First-principles data

F₉K₃Mn₂ (No. 160); r2SCAN+U; net moment: 8.00 μB/formula unit
BaCaAsH (P-6m2); DFT (PBE); total spin moment: 0.00 μB/formula unit
SSe₃Zn₄ (No. 215); r2SCAN+rVV10; magnetic moment per formula unit: 0.00 μB
Fe₆GaIn₇O₂₁ (No. 176); r2SCAN+U; total spin moment: 0.00 μB per formula unit
PbPdTi (No. 216); r2SCAN+rVV10; magnetic moment: 0.00 μB per formula unit
K₂O₃Th (No. 71); DFT (PBE); total magnetic moment per formula unit: 0.00 μB
AmCuO₆Ra₂ (No. 139); r2SCAN+U; total spin moment: 0.00 μB/formula unit
CsO₆Te₂ (No. 166); r2SCAN meta-GGA; total spin moment per formula unit: 0.00 μB
Ca3Co2Si4O14 (Cm); r2SCAN meta-GGA; total magnetic moment: 0.00 μB/formula unit
InNaSn (No. 62); r2SCAN meta-GGA; net moment: 0.00 μB per formula unit
Ga₂₄In₇O₄₈Sb (No. 1); HSE06 hybrid DFT; magnetic moment per formula unit: 0.00 μB
NaO₉Sr₂Ta₃ (No. 165); r2SCAN meta-GGA; magnetic moment: 0.00 μB/formula unit
AgFe2IO6 (R3); r2SCAN+rVV10; magnetic moment: 0.00 μB/formula unit
MnPd₂Te₂ (No. 72); r2SCAN meta-GGA; total magnetic moment: 0.00 μB per formula unit
GeS₂Sn (No. 26); optB86b-vdW; net moment: 0.00 μB per formula unit
AsTiZr (No. 189); DFT (PBEsol); magnetic moment: 0.00 μB/formula unit
Al₃B₄N (No. 8); r2SCAN meta-GGA; magnetic moment: 0.00 μB per formula unit
Sc2MgRh5B2 (P4/mbm); r2SCAN meta-GGA; magnetic moment: 0.00 μB per formula unit
YPd2Be3 (P6/mmm); DFT (PBEsol); magnetic moment: 0.00 μB/formula unit
Cr₂O₅Rb₄ (No. 8); r2SCAN meta-GGA; net magnetic moment: 0.00 μB/formula unit
Cs₂HfTe₃ (No. 63); r2SCAN+rVV10; net magnetic moment per formula unit: 0.00 μB
Cr2As (P4/nmm); DFT (PBEsol) (remark: doubtful; other calculations of this phase find no net moment); magnetic moment: 0.64 μB/formula unit
BaEr₂NiO₅ (No. 71); TASK (remark: other calculations of this phase find no net moment); net moment: 7.96 μB/formula unit
BaMnP₂Se₈ (No. 147); DFT (PBEsol); magnetic moment per formula unit: 3.0 μB
I₆Mg₂Mn (No. 162); rVV10 (remark: other calculations of this phase find no net moment); magnetic moment: 5.00 μB per formula unit
Co2GeSe3 (P21); r2SCAN meta-GGA; magnetic moment per formula unit: 0.00 μB
GdZnGe (P63/mmc); r2SCAN meta-GGA; net magnetic moment: 0.00 μB/formula unit
Ca5Ga2As6 (Pbam); r2SCAN+rVV10; net moment: 0.00 μB per formula unit
CaNa₂Nb₄O₈ (No. 13); HSE06 hybrid DFT; magnetic moment: 0.00 μB per formula unit
PtS₇Sn₂TeV (No. 8); LAK (remark: another spin order may be lower); total spin moment: 1.59 μB per formula unit
SiClF3 (Cmc21); r2SCAN+D4; total magnetic moment per formula unit: 0.00 μB
AgBHf₂O₆ (No. 2); r2SCAN meta-GGA; magnetic moment: 0.00 μB per formula unit